crystal	symmetry	system	method	result
yttrium chromium fluoride YCrF6	#225	-	r2SCAN+SOC	μ_orb of Cr (spins ∥ c) -0.028 Bohr magnetons; mL(Cr) with spins along the a direction -0.028 Bohr magnetons
copper scandium indium oxide Cu2ScInO4	#164	-	r2SCAN	ΔHf -1.96 eV atom⁻¹
CdInGeAsSeCl2	#164	-	r2SCAN	bulk modulus K 18 GPa
V2CoNi5 intermetallic	#55	-	r2SCAN+SOC	V orbital moment for magnetization along the b axis -0.013 Bohr magnetons; mL(V) with spins along the a direction -0.014 Bohr magnetons
Y2InCl7	Pnma	-	r2SCAN+rVV10	electron effective mass mn* (density of states) 2.2 m_e; conduction band effective density of states Nc at room temperature 8.5e+19 cm⁻³; energy distance from the lowest conduction band to the next 0.00 eV; hole effective mass mp* 3.3 m_e; mh* (DOS) 9.2 m_e; effective density of states for holes at room temperature 7.1e+20 cm⁻³
lanthanum yttrium aluminum oxide La2YAlO	#123	-	r2SCAN	principal component of the electric field gradient at the aluminum site -0.81 ×10²¹ V/m²; Al quadrupolar asymmetry parameter ηQ 0.00; size of the Al NMR quadrupolar coupling CQ 2.86 MHz; highest zero-field quadrupole resonance frequency of the Al nuclei 0.859 MHz; principal component of the electric field gradient at the oxygen site 0.40 ×10²¹ V/m²; O quadrupolar asymmetry parameter ηQ 0.00
TiSbS2	#166	-	r2SCAN	theoretical E_gap 0.00 eV
strontium cobalt scandium oxide Sr6Co3ScO12	#1	-	r2SCAN+U	Pugh's ratio B/G 1.94; compressional wave velocity 6.33 km s⁻¹; sound velocity vT (shear mode) 3.50 km s⁻¹; Debye velocity 3.89 km s⁻¹; Debye temperature 495 K; glass limit of κ_lat 1.4 W/(m·K)
lithium lanthanum iridium oxide LiLa2IrO6	#14	(001)-oriented surface, La2O2 termination above 2 O, from the bulk band edges	HSE06	E_vac − E_CBM 2.64 eV
R-3m Bi2GeTe4(0001) on Pnma BiCuS2(001)	-	-	r2SCAN+rVV10	separation work 0.30 J/m^2; shortest nearest-neighbor distance across the interface 3.44 Å; interface dipole potential -0.14 eV
Tb2O(SeO3)2	#138	temp. 600 K	r2SCAN	median mean free path Λ of thermal energy carriers 11 nm; median group velocity vg of the heat carriers 2.6 km s⁻¹; median heat-carrier lifetime 4.3 ps
monoclinic Cu2GeS3	-	substitutional aluminum impurity at the germanium site	r2SCAN with HSE06 band edges	E(0/−) - E_VBM 0.06 eV; E_CBM - E(0/−) 1.14 eV